Simulation summary

monoclinic HfSSe (Cm) was studied in PBE+D3(BJ), where its unit-cell volume (18 atoms) equals 414.0 Å³.